crystal & space group & method & real part of the dielectric constant at a wavelength of 633 nm & ε$_2$ at 633 nm \\
\hline
Y6InSi2Te3 & C2/m & r²SCAN+rVV10 & 4.3 & 9.5 \\
Ga$_2$Ni$_9$W & #123 & r²SCAN & -8.5 & 31 \\